Crystal, Symmetry, Method, Unit cell volume (16 atoms) [Å³]
ZnLi₂Ge, "Cmcm, orthorhombic", DFT-PBE, 271.4